Computed values

Formula & Space group & Method & E_onset (direct absorption, α = 1/μm) [eV] & Theoretical absorption threshold measured from the band-gap energy [eV] & E_onset (direct absorption, α = 10/μm) [eV] & Optical absorption coefficient for vertical transitions at a wavelength of 589 nm [per μm] & Ideal solar conversion efficiency of a 0.5 micron thick PV cell without phonon-assisted absorption [%] \\
\hline
SrInAlF6 & P312 & r²SCAN shifted to the HSE06 gap & 5.19 & 0.14 & 5.24 & 0.00 & 0.0 \\